Computed values

perovskite KMgF3 [Pm-3m] by HSE (remark: the highest of several) => ωLO(Γ) 545 1/cm